Computed values

According to vdW-DF2, HfTi<sub>2</sub>VO<sub>8</sub> [P-4m2, no. 115] (remark: another spin order may be lower) has a net moment m per formula unit of 0.98 μB.
At the r2SCANh level, MnIn<sub>2</sub>F<sub>6</sub> [P-1, no. 2] (remark: the magnetic order is undecided) shows a net moment m per formula unit of 0.00 μB.